Calculated properties

According to HSE06, triclinic ordered RbTe0.5Se0.5S2 (space group P1, no. 1) has a cell volume (8 atoms) of 260.7 Å³ and a volume per atom of 32.59 Å³.
According to r2SCAN+rVV10, La$_{2}$PtO$_{4}$ (space group Cmce, orthorhombic) has a cell volume of 422.2 Å³ and a number of atoms in the cell of 28.
According to PBEsol, CoCuGe$_{2}$ (space group Pmn2$_{1}$, orthorhombic) has a cell volume (8 atoms) of 107.7 Å³.
According to r2SCAN+rVV10, Cs2CaBr4 (space group I4/mmm) has a cell volume (14 atoms) of 563.9 Å³.
At the MACE-MPA-0 (machine-learned potential) level, TiN (space group P$\bar{6}$m2, hexagonal) shows a cell volume of 19.54 Å³ and a number of formula units Z of 1.
At the r²SCAN level, Hg$_{6}$ZnCd$_{5}$Se$_{4}$Te$_{8}$ (space group Fmm2, orthorhombic) shows a cell volume (96 atoms) of 3130 Å³.
At the HSE06 level, TaVC$_{2}$ (space group P4/mmm, tetragonal) shows a cell volume of 40.04 Å³ and a number of atoms in the cell of 4.
At the HSE06 level, HgMg$_{5}$S$_{3}$Se$_{3}$ (space group P3m1, trigonal) shows a cell volume of 300.4 Å³ and a number of formula units Z of 1.